Simulation summary

When MnKBrCl2 [P4/mmm] is calculated with r²SCAN+U+rVV10, the E_hull is 40 meV/atom and the density is 3.05 g/cm3.

When NbLiK2O4 [C2/m] is calculated with r²SCAN, the E_hull is 7 meV/atom, the E_coh per atom is 5.10 eV/atom and the density is 2.98 g/cm3.

We ran r²SCAN+U on UCa2Na3O6 [C2/m] and found that its E_hull is 0.0 meV/atom and its density is 4.84 g/cm3.

We ran r²SCAN+rVV10 on OsLa6NaI12 [R-3] and found that its E_hull is 0.0 meV/atom, its E_coh per atom is 4.18 eV/atom, its density is 5.16 g/cm3 and its formation energy per atom including spin-orbit coupling is -1.534 eV/atom.

We ran r²SCAN on CaPrO4B [Pnma] (remark: 4f levels left out) and found that its E_hull is 21 meV/atom and its density is 4.28 g/cm3.

We ran r²SCAN+U on Ba6Y2Co4O15 [P2/c] and found that its E_hull is 0.0 meV/atom and its density is 5.62 g/cm3.

We ran r²SCAN on Nd2B8O15 [P2/c] (remark: 4f levels left out) and found that its E_hull is 10 meV/atom and its density is 4.80 g/cm3.

We ran r²SCAN on CrKTeO6 [P312] and found that its E_hull is 89 meV/atom, its E_coh per atom is 4.18 eV/atom, its density is 3.92 g/cm3 and its formation energy per atom including spin-orbit coupling is -1.547 eV/atom.